Calculated properties

According to DFT-HSE06, HfNbZr2Ti4As4 (Amm2) has a unit cell volume of 408.6 Å³ and a number of atoms in the cell of 24. According to r2SCAN+D3(BJ), beta-V2O5 (P21/m) has a unit cell volume (14 atoms) of 156.3 Å³. According to DFT-r2SCAN, hexagonal close-packed yttrium has a unit cell volume of 67.58 Å³ and a number of atoms in the cell of 2. At the PET-OMAD-S (machine-learned potential) level, VWN<sub>2</sub> (No. 189) shows a unit cell volume of 111.2 Å³ and a number of formula units Z of 3. At the SOGGA11 level, BaCaCuGe (No. 160) shows a unit cell volume (hexagonal axes) of 442.0 Å³ and a number of formula units Z of 3. According to SevenNet-l3i5 (machine-learned potential), HfZr2PbO8 (I-42m) has a unit cell volume (Z = 2) of 287.3 Å³. At the r2SCAN+rVV10 level, TiAuP (No. 11) shows a unit cell volume (Z = 26) of 1273 Å³. According to r2SCAN-L, Mg<sub>2</sub>BN<sub>2</sub>Cl (No. 15) has a unit cell volume of 353.8 Å³, a number of atoms in the cell of 24 and a volume per atom of 14.74 Å³.